Calculations on Sr3Lu4O9 (R32) with HSE06 hybrid DFT yield an electronic permittivity of 3.52, a refractive index of 1.88, a birefringence of 0.029, a reflectance below the gap of 0.093 and an electronic polarisability of 26.7 Å³ per formula unit.

Calculations on NaCaSiO3(OH) (P2_1) with r2SCAN meta-GGA yield a formation energy of -2.6 eV/atom.

Calculations on amorphous Ge30Nb26Ta24Hf20 oxide with r2SCAN+rVV10 (remark: a learned potential made the glass) yield an electronic dielectric constant of 3.94 and a static dielectric constant of 15.9.

With r2SCAN meta-GGA, we obtain for HfAuGeSi (P4/nmm) a volume of 17 Å³/atom.

With r2SCAN with HSE06 band edges, we obtain for N(O) in Cd4OS3 (Pmn2_1) (in the growth that favours it most) a formation energy with Fermi level at valence band top (charge +1) of 3.20 eV, a formation energy with Fermi level at valence band top (charge 0) of 3.09 eV and a formation energy with Fermi level at valence band top (charge -1) of 4.08 eV.

Calculations on Tl3Pu2SnTe6 (C2/m) with r2SCAN+rVV10 yield a states at the Fermi level per eV per atom of its element (Tl 6s) of 0.016, a states at the Fermi level per eV per atom of its element (Tl 6p) of 0.015, a states at the Fermi level per eV per atom of its element (Pu 6d) of 0.055, a states at the Fermi level per eV per atom of its element (Pu 5f) of 1.38, a states at the Fermi level per eV per atom of its element (Sn 5s) of 0.070 and a states at the Fermi level per eV per atom of its element (Sn 5p) of 0.012.

With r2SCAN+rVV10, we obtain for a disordered solid solution of CdSn0.9Si0.1As2 (I-42d) a mixing energy of 3.0 meV/atom, an interaction parameter of 0.132 eV per shared site, a density of 5.61 g/cm³ and a volume above Vegard's law of 0.0 %.

With r2SCAN meta-GGA, we obtain for Zr4Ni2S (C2/m) a unscreened plasma energy of free electrons of 3.31 eV, a least unscreened plasma energy over polarisations of 2.45 eV, a lowest plasmon of 17.16 eV, a plasmonic quality −ε1/ε2 at 633 nm of 0.10, a sunlight absorbed by an opaque piece of 44 % and a daylight through a 10 nm film of 26 %.